First-principles data

We ran r2SCAN+SOC on VCrCo (P4/nmm) and found that its orbital contribution to the V magnetic moment with spins oriented along the c axis is -0.013 Bohr magnetons, its orbital contribution to the Co magnetic moment with spins oriented along the c axis is 0.060 Bohr magnetons, its orbital moment of V for a-axis magnetisation is -0.013 Bohr magnetons and its orbital moment of Co for a-axis magnetisation is 0.064 Bohr magnetons.

We ran DFT-r2SCAN on rhombohedral DyOF (T = 600 K) and found that its phonon frequency below which 50% of the heat is carried for a grain size of 100 nm is 85 cm-1 and its phonon frequency below which 90% of the heat is carried for a grain size of 100 nm is 260 cm-1.